DFT results

At the HSE06 level, monoclinic Ba₃GeCl₂ (space group #15) shows a calculated band-gap energy of 0.2 eV.
According to HISS, tetragonal Sr₂CaSbBr₂Cl (space group #123) has a calculated band-gap energy of 2.5 eV.
According to HSE06, rhombohedral La₂SiCl₂ (space group #166) has a calculated band-gap energy of 0.6 eV.
At the HSE06 level, K5InSe4 (space group P21/c) shows a calculated band-gap energy of 2.6 eV.
According to HSE06, monoclinic NaMnI₄ (space group #12) has a calculated band-gap energy of 0.0 eV.
According to r2SCAN+D3(BJ), trigonal NbTiMoS₆ (space group #156) (+2% (0001) biaxial strain) has a calculated band-gap energy of 0.0 eV.
At the G0W0@r2SCAN level, CaAlSiN3 (space group Cc) (on the r2SCAN structure) shows a calculated band-gap energy of 5.8 eV. In the lab, CaAlSiN3 (orthorhombic, Cmc21) shows a band gap of 4.91 eV.
According to r2SCAN+rVV10, rhombohedral MnPt₃O₈ (space group #166) has a calculated band-gap energy of 1.6 eV.
At the r²SCAN level, rhombohedral RuPt₂Al₄ (space group #166) shows a calculated band-gap energy of 0.0 eV.
According to HSE06, monoclinic CsP₂AtO₈ (space group #12) has a calculated band-gap energy of 4.4 eV.
At the HISS level, tetragonal FeCo shows a calculated band-gap energy of 0.0 eV. When FeCo (phase not stated) is measured, the band gap is 0 eV (metallic, no gap).
According to HSE06, monoclinic Ti₂SnO₆ (space group #14) has a calculated band-gap energy of 3.3 eV.
At the HSE06 level, a (10-10)-oriented trigonal Sr₂LaTe₃ surface (space group #164) (d_slab = 11.9 Å) shows a calculated band-gap energy of 0.0 eV.
According to r²SCAN, Sb2B2PAs3 (space group Cm) has a calculated band-gap energy of 0.0 eV.
At the r²SCAN level, ZnScAlO4 (space group Cmcm) shows a calculated band-gap energy of 3.6 eV.
According to HSE06, tetragonal PF₅ (space group #87) has a calculated band-gap energy of 9.0 eV.
At the HSE06 level, trigonal CsInMo₂O₈ (space group #164) shows a calculated band-gap energy of 5.8 eV.
At the DD-r2SCANH level, cubic KBaP (space group #216) (+2.4% (110) biaxial strain) shows a calculated band-gap energy of 2.1 eV.
According to rMS-RPBEl, tetragonal Ta₅WMn₄ (space group #123) (6 GPa) has a calculated band-gap energy of 0.0 eV.
At the r²SCAN level, rhombohedral CsK₂Al₃Bi₃H₃ (space group #146) shows a calculated band-gap energy of 1.0 eV.
According to evGW0@r2SCAN, trigonal Ca₃Al₃Si₂TaO₁₄ (space group #150) has a calculated band-gap energy of 7.7 eV.
At the r²SCAN level, rhombohedral MgTiF₆ (space group #148) shows a calculated band-gap energy of 5.3 eV.
At the HSE06 level, orthorhombic BiSc₅Te₄ (space group #71) shows a calculated band-gap energy of 0.0 eV.
At the HSE06+D3 level, trigonal Ga₁₂PoS₁₁ (space group #150) shows a calculated band-gap energy of 1.9 eV.